Si1−xGex (x = 0.34375)/Si heterojunction on a (001) Si0.75Ge0.25 substrate by HSE06+SOC → conduction band discontinuity ΔEc (positive if higher in Si) -0.271 eV, valence band discontinuity ΔEv (positive if higher in Si0.65625Ge0.34375) 0.237 eV, computed band gap Eg of Si0.65625Ge0.34375 0.996 eV, computed band gap Eg of Si 0.961 eV
InAs/InP heterojunction on a (001) AlP0.25Sb0.75 substrate by HSE06+SOC → conduction band discontinuity ΔEc (positive if higher in InP) 0.478 eV, valence band discontinuity ΔEv (positive if higher in InAs) 0.400 eV, computed band gap Eg of InAs 0.315 eV, computed band gap Eg of InP 1.19 eV; vs experiment: the interface of InP with InAs: conduction band offset 0.5 eV (InP's edge is the higher)
In0.125Ga0.875As0.125Sb0.875/GaSb on GaSb(001) by HSE06+SOC → conduction band discontinuity ΔEc (positive if higher in GaSb) 0.210 eV, valence band discontinuity ΔEv (positive if higher in In0.125Ga0.875As0.125Sb0.875) -0.025 eV, computed band gap Eg of In0.125Ga0.875As0.125Sb0.875 0.404 eV, computed band gap Eg of GaSb 0.589 eV
Cd0.25Mg0.75S0.625Te0.375/ZnSe0.125Te0.875 on GaSb(001) by HSE06+SOC → conduction band discontinuity ΔEc (positive if higher in ZnSe0.125Te0.875) 0.131 eV, valence band discontinuity ΔEv (positive if higher in Cd0.25Mg0.75S0.625Te0.375) -0.731 eV, computed band gap Eg of Cd0.25Mg0.75S0.625Te0.375 2.406 eV, computed band gap Eg of ZnSe0.125Te0.875 1.806 eV
SrSnO3/LaInO3 heterojunction on a (001) LaInO3 substrate by a dielectric-dependent hybrid+SOC (remark: this method failed a lab check: barrier for electrons) → conduction band discontinuity ΔEc (positive if higher in LaInO3) 1.49 eV
MgS/Zn0.1875Mg0.8125S on GaAs(001) by HSE06+SOC → conduction band discontinuity ΔEc (positive if higher in Zn0.1875Mg0.8125S) -0.139 eV, valence band discontinuity ΔEv (positive if higher in MgS) -0.236 eV, computed band gap Eg of MgS 4.534 eV, computed band gap Eg of Zn0.1875Mg0.8125S 4.159 eV
CaHfO3/BaxSr1−xTiO3 (x = 0.5) heterojunction on a (001) SrTiO3 substrate by a dielectric-dependent hybrid+SOC (remark: this method failed a lab check: barrier for electrons) → conduction band discontinuity ΔEc (positive if higher in Ba0.5Sr0.5TiO3) -2.752 eV
In0.6875Al0.3125As0.25Sb0.75/In0.5625Al0.1875Ga0.25As heterojunction on a (001) GaSb substrate by HSE06+SOC → conduction band discontinuity ΔEc (positive if higher in In0.5625Al0.1875Ga0.25As) -0.573 eV, valence band discontinuity ΔEv (positive if higher in In0.6875Al0.3125As0.25Sb0.75) 0.440 eV, computed band gap Eg of In0.6875Al0.3125As0.25Sb0.75 0.593 eV, computed band gap Eg of In0.5625Al0.1875Ga0.25As 0.460 eV
PbTiO3/KNbxSb1−xO3 (x = 0.5) heterojunction on a (001) SrTiO3 substrate by a dielectric-dependent hybrid+SOC (remark: this method failed a lab check: barrier for electrons) → conduction band discontinuity ΔEc (positive if higher in KNb0.5Sb0.5O3) 0.945 eV
PbHfO3/Ba0.5Pb0.5Sn0.5Ti0.5O3 on PbHfO3(001) by a dielectric-dependent hybrid+SOC (remark: this method failed a lab check: barrier for electrons) → conduction band discontinuity ΔEc (positive if higher in Ba0.5Pb0.5Sn0.5Ti0.5O3) -0.093 eV
InAs/Al0.4375Ga0.5625As0.25Sb0.75 heterojunction on a (001) Al0.4375Ga0.5625As0.25Sb0.75 substrate by HSE06+SOC → conduction band discontinuity ΔEc (positive if higher in Al0.4375Ga0.5625As0.25Sb0.75) 1.17 eV, valence band discontinuity ΔEv (positive if higher in InAs) -0.297 eV, computed band gap Eg of InAs 0.311 eV, computed band gap Eg of Al0.4375Ga0.5625As0.25Sb0.75 1.19 eV
GaSb/InxAl1−xAs (x = 0.9375) heterojunction on a (001) GaSb substrate by HSE06+SOC → conduction band discontinuity ΔEc (positive if higher in In0.9375Al0.0625As) -0.804 eV, valence band discontinuity ΔEv (positive if higher in GaSb) 0.573 eV, computed band gap Eg of GaSb 0.589 eV, computed band gap Eg of In0.9375Al0.0625As 0.359 eV